Calculated properties

With r2SCAN+rVV10, we obtain for trigonal BaIr₂As₂ [P3₂21, #154] a magnetic moment of 0.00 μB/formula unit.

With r²SCAN, we obtain for tetragonal VCu₂ [I4/mmm, #139] a net moment per formula unit of 0.00 μB.

Calculations on CaAgF4 [I4/mcm] with r²SCAN yield a total magnetic moment of 0.00 μB/formula unit.

With r²SCAN, we obtain for FeCo [Fd-3m] a total spin moment of 4.7 μB/formula unit.

With r²SCAN, we obtain for tetragonal MnPtAs [P4/nmm, #129] a magnetic moment of 4.1 μB per formula unit.

Calculations on Co6Pt2Ni [C2/m] with PBEsol (remark: another spin order may be lower) yield a magnetic moment per formula unit of 11.52 μB.

With r²SCAN, we obtain for trigonal Sr₄ScRh₂O₉ [P321, #150] a net moment per formula unit of 0.00 μB.

With rev-vdW-DF2, we obtain for rhombohedral Bi₁₀Se₃ [R3̄m, #166] a magnetic moment of 0.00 μB per formula unit.

With r2SCAN-L, we obtain for monoclinic Ca₂IrRhO₆ [C2/m, #12] a total magnetic moment per formula unit of 0.00 μB.

Calculations on rutile MgF2 [P42/mnm] with r2SCAN+rVV10 yield a net moment m per formula unit of 0.00 μ_B.

Calculations on monoclinic RuOsP₄ [P2/m, #10] with r2SCAN+rVV10 yield a M_tot of 0.00 μB per formula unit.

With PBE, we obtain for orthorhombic CoSe₂ a total spin moment of 0.42 μB per formula unit.